formula & space group & method & calculated E$_{g}$ (with SOC) [eV] \\
\hline
rhombohedral IrNi$_{3}$La$_{2}$ & #166 & r2SCAN & 0.00 \\
Pd2Pt5In & Pbam & r2SCAN & 0.00 \\